First-principles data

L21-AlNi₂Ti; r2SCAN meta-GGA; conventional cell volume (Z = 4) 200.3 Å³
perovskite CuKF₃ (I4/mcm, #140); PBE+D3; conventional cell volume (20 atoms) 272.4 Å³
lithium lutetium sulfide LiLuS₂ (P3̄m1, #164); HSE06 hybrid DFT; cell volume (Z = 1) 79.15 Å³; volume per atom 19.79 Å³
Ag₃In intermetallic (Pmm2, #25); DFT-LDA; unit-cell volume 69.63 Å³; number of formula units Z 1
lithium lutetium oxide LiLuO₂ (I4₁/amd, #141); r2SCAN meta-GGA; unit-cell volume 191.0 Å³; number of formula units Z 4; volume per atom 11.94 Å³
Zr₂N₂Se (P6₃/mmc, #194); AM05; cell volume V 149.6 Å³; number of atoms in the cell 10
Co₂Pd₃Ni intermetallic (C2/m, #12); EAM (force field); conventional cell volume (12 atoms) 157.9 Å³; volume per atom 13.16 Å³
CaH₂S₂ (P3̄m1, #164); r2SCAN+rVV10; conventional cell volume 95.27 Å³; number of formula units Z 1